Simulation summary

crystal & space group & theory & result \\
\hline
Al2 Ni1 Sc1 & Cmcm & SevenNet-l3i5 (machine-learned potential) & mean atomic volume 15.9 A^3/atom \\
CsPbH & P21/m & HSE06 & calculated bandgap 0.66 eV \\
NbB2 & I41/amd & r2SCAN & N(E$_F$) 0.33 per eV per atom \\
Ag1 Au5 Bi1 & P4/mmm & r2SCAN & d$_{NN}$(Ag–Au) 2.86 Å; minimum Au–Au interatomic distance 2.86 Å; d$_{NN}$(Au–Bi) 3.01 Å \\